Computed values

When AuCu3-type YSn3 (Pm-3m) is calculated with r2SCAN meta-GGA, the DOS at the Fermi level is 0.60 per eV per atom.

When Sc<sub>3</sub>Ir<sub>2</sub>Si<sub>4</sub> (C2/m, #12) is calculated with r2SCAN meta-GGA, the DOS at the Fermi level is 0.46 per eV per atom.

We ran r2SCAN meta-GGA on MgAu4Ga (Cmmm) and found that its DOS at the Fermi level is 0.27 per eV per atom.

We ran r2SCAN meta-GGA on SrPtCd (Pnma, #62) and found that its DOS at the Fermi level is 0.34 per eV per atom.

We ran r2SCAN meta-GGA on TiNi<sub>9</sub>In<sub>2</sub> (P4/mmm, #123) and found that its DOS at the Fermi level is 0.79 per eV per atom.

When Y<sub>4</sub>Ni<sub>3</sub>C<sub>5</sub> (C2/m, #12) is calculated with r2SCAN meta-GGA, the DOS at the Fermi level is 0.44 per eV per atom.

When Ga8Al3 (C2/m) is calculated with r2SCAN meta-GGA, the DOS at the Fermi level is 0.37 per eV per atom.

We ran r2SCAN meta-GGA on Y<sub>2</sub>PtCu<sub>3</sub>Ge<sub>4</sub> (P-4m2, #115) and found that its DOS at the Fermi level is 0.31 per eV per atom.

We ran r2SCAN meta-GGA on YMgSn (Pnma) and found that its DOS at the Fermi level is 0.46 per eV per atom.

We ran r2SCAN meta-GGA on Ta2Nb6Mo (P-1) and found that its DOS at the Fermi level is 1.20 per eV per atom.

When CaSc<sub>4</sub>Al<sub>5</sub> (P4/mmm, #123) is calculated with r2SCAN meta-GGA, the DOS at the Fermi level is 0.43 per eV per atom.

We ran r2SCAN meta-GGA on NbFe4Pt5 (P4/mmm) and found that its DOS at the Fermi level is 0.62 per eV per atom.